{"compound": "AgNb3O8", "space_group": "#72", "system": "holes", "method": "r²SCAN+SOC", "Seebeck coefficient at 900 K and a carrier concentration of 1e+18 cm⁻³ [μV/K]": 813, "Seebeck coefficient at 900 K and a carrier concentration of 1e+19 cm⁻³ [μV/K]": 615, "Seebeck coefficient at 900 K and a carrier concentration of 1e+20 cm⁻³ [μV/K]": 416, "Seebeck coefficient at 900 K and a carrier concentration of 1e+21 cm⁻³ [μV/K]": 216}